Q: What does MACE-MPA-0 (machine-learned potential) give for ScAgGa (No. 187)?
A: The lowest optical phonon at the zone centre (negative if imaginary) is 67.42 cm⁻¹.

Q: What does DFT (r2SCAN) give for Sr2CuGa (P21/m)?
A: The field gradient Vzz (Cu) is -6.88 ×10²¹ V/m², the field gradient's asymmetry (Cu) is 0.14, the quadrupole coupling size (Cu) is 36.6 MHz, the highest NQR line (Cu) is 18.4 MHz, the field gradient Vzz (Ga) is 5.13 ×10²¹ V/m² and the field gradient's asymmetry (Ga) is 0.96.

Q: What does DFT (r2SCAN) give for Rb2Pu3MoO12 (No. 5)?
A: The cohesive energy is 5.39 eV/atom, the density is 6.10 g/cm³ and the formation energy with spin-orbit coupling is -2.627 eV/atom.

Task: estimate the hybrid DFT (HSE06) result for a F substitutional on O neighboring a N substitutional on O in rhombohedral perovskite LaAlO3 (remark: the host may rearrange around F_O–N_O(+3)).
Answer: net spin moment (charge +3) 1 μB